Calculated properties

Ge3C in P-4m2, no. 115 by PET-OMAD-S (machine-learned potential) -> unit-cell volume (Z = 1) 67.18 Å³
RhSmSr3O6 in R-3c, no. 167 by DFT-r2SCAN -> unit-cell volume (hexagonal axes, 66 atoms) 955.0 Å³
Pb4Mg3S3Se4 in R3m, no. 160 by SevenNet-0 (machine-learned potential) -> unit-cell volume (hexagonal axes) 1031 Å³, number of atoms in the cell 42
NaRbO in P4/nmm, no. 129 by DFT-r2SCAN -> unit-cell volume (Z = 2) 106.6 Å³
Pd5InSe in P4/mmm by DFT-r2SCAN -> unit-cell volume (7 atoms) 115.9 Å³, volume per atom 16.56 Å³
V3Rh5 in Amm2 by r2SCAN+SOC -> unit-cell volume (Z = 2) 214.7 Å³
Ba3PON3 in P213 by DFT-r2SCAN -> unit-cell volume (Z = 4) 581.1 Å³
Cr2As in P4/nmm, no. 129 by DFT (LDA) -> unit-cell volume 74.04 Å³, number of atoms in the cell 6
Ge4Se3Te in P4mm, no. 99 by rev-vdW-DF2 -> unit-cell volume 192.6 Å³, number of atoms in the cell 8
Sr3Mg3CdLa in I4mm by DFT-PBEsol -> unit-cell volume (Z = 4) 1050 Å³
Ti3HfSi2Ge2 in Fmmm, no. 69 by DFT-PBEsol -> unit-cell volume 499.2 Å³, number of atoms in the cell 32
TaFeLi4O6 in C2, no. 5 by r2SCAN+U -> unit-cell volume (Z = 2) 221.5 Å³
Ta2ZnO6 in P42/mnm, no. 136 by MACE-MPA-0 (machine-learned potential) -> unit-cell volume (Z = 2) 214.0 Å³
SnSe2 in Fd-3m, no. 227 by DFT-PBEsol -> unit-cell volume (48 atoms) 1269 Å³
Ca2ZnGa3Al4 in P-4m2 by DFT-r2SCAN -> unit-cell volume 197.3 Å³, number of atoms in the cell 10
HgAu3V10Nb2 in Pmmm, no. 47 by DFT-PBEsol -> unit-cell volume 235.2 Å³, number of formula units Z 1, volume per atom 14.70 Å³
CrTiSr2BaO8 in R3m, no. 160 by DFT-PBEsol -> unit-cell volume (hexagonal axes) 579.1 Å³, number of formula units Z 3
NiCaF5 in C2/c, no. 15 by r2SCAN+U -> unit-cell volume (Z = 4) 381.9 Å³
Mg2SSe in Pmn21 by DFT-PBE -> unit-cell volume (8 atoms) 199.1 Å³
GaCoCaSi in Cmcm, no. 63 by DFT-r2SCAN -> unit-cell volume (Z = 4) 274.7 Å³
SrRbI3 in R-3c, no. 167 by r2SCAN+rVV10 -> unit-cell volume (hexagonal axes, 30 atoms) 1441 Å³
Hg4Br5ClI2 in Fmm2, no. 42 by r2SCAN+D3(BJ) -> unit-cell volume 1643 Å³, number of atoms in the cell 48
Cu2In in P6/mmm, no. 191 by DFT (LDA) -> unit-cell volume 42.15 Å³, number of formula units Z 1, volume per atom 14.05 Å³
AlIn5P6 in P3m1, no. 156 by DFT-PBEsol -> unit-cell volume 294.1 Å³, number of atoms in the cell 12